Simulation summary

Crystal	Symmetry	System	Theory	Remark	Result	experiment
orthorhombic Ta<sub>6</sub>NbC<sub>7</sub>	Immm	-1% (010) biaxial strain	DFT (r2SCAN)	-	calculated energy gap 0.00 eV	-
tetragonal KAcSn<sub>2</sub>O<sub>6</sub>	I-42m	-	DFT (r2SCAN)	-	volume 13.6 A^3/atom	-
Zr4PtPd3Si4	Pm	V substituting for Zr (site 2 of 4), 1 in 8	DFT (r2SCAN)	doubtful: it includes the strain energy of another functional's geometry	substitutional energy 1.82 eV	-
LaRu2Zn2	P4/nmm	-	DFT (r2SCAN)	-	total magnetic moment per atom 0.00 μB per atom	-
tetragonal BaIr<sub>2</sub>P<sub>2</sub>	I4/mmm	-	DFT (r2SCAN)	-	D<sub>calc</sub> 9.70 g/cm^3; cohesion energy 5.59 eV/atom; density of states at the Fermi energy 0.49 per eV per atom	-
ThBiAs	P4/nmm	-	HSE06 with spin-orbit coupling	-	E<sub>g</sub> (HSE06+SOC) 0.00 eV; HSE06 topologically non-trivial gap 0.00 eV	-
orthorhombic KRa<sub>2</sub>Nb<sub>3</sub>O<sub>10</sub>	Cmc2<sub>1</sub>	-	hybrid DFT (HSE06)	-	calculated direct band gap 4.46 eV; bandgap calculated with spin–orbit coupling (SOC) 3.77 eV; D<sub>calc</sub> 6.11 g/cm^3; energy above the convex hull of competing phases 13 meV atom⁻¹	-
KNbN2	I-42d	temperature: 300, bands: hse06, carriers: holes, doping: 19	perturbation theory (r2SCAN)	-	ε<sub>∞</sub> (AMSET input) 5.9	-
hexagonal TlYS<sub>2</sub>	P6<sub>3</sub>/mmc	-	r2SCAN+rVV10	-	D<sub>calc</sub> 5.77 g/cm^3; energy above the convex hull of competing phases -37 meV atom⁻¹; cohesion energy 4.95 eV/atom	-
W7Ti	P-4m2	-	DFT (r2SCAN)	-	N(E) within ~0.2 eV of E<sub>F</sub> 0.639 states/eV per atom	-
β-cristobalite SiO<sub>2</sub>	I-42d	-	DFT-PBEsol	-	lowest zone-center optical phonon frequency (negative if imaginary) 123.6 1/cm; average lattice thermal conductivity at 300 K 10.15 W/(m·K); κ<sub>ph</sub> ∥ c at 300 K 9.418 W/(m·K)	SiO2 (amorphous, fused quartz glass): thermal conductivity 1.4 W/(m K); SiO2 (quartz, P3121): thermal conductivity 13 W/(m K) (single crystal, along c, approximate value)
Sc2SiI2	R-3m	-	r2SCAN+rVV10	-	D<sub>calc</sub> 4.41 g/cm^3; energy above the convex hull of competing phases 14 meV atom⁻¹; cohesion energy 4.39 eV/atom	-
LiF	Fm-3m	+2% uniaxial strain along [001]	PET-MAD-S 1.6 (machine-learned potential)	-	E<sub>strained</sub> − E<sub>unstrained</sub> 0.979 meV atom⁻¹; uniaxial stress (tension positive) 1.856 GPa	-
2H-GaS	-	2D slab, 1-layer slab	PBE+D3(BJ)	-	energy of cleavage 0.28 J m⁻²	-
Sr11Bi3N3Te2	P4/mmm	-	r2SCAN+rVV10	-	D<sub>calc</sub> 5.36 g/cm^3; energy above the convex hull of competing phases 64 meV atom⁻¹; cohesion energy 3.79 eV/atom; density of states at the Fermi energy 0.04 per eV per atom	-
alpha-Nb<sub>2</sub>C	Pnma	neutral B interstitial defect, 24 atoms per supercell	DFT-PBE	-	N(E) within ~0.4 eV of E<sub>F</sub> 0.415 states/eV per atom	-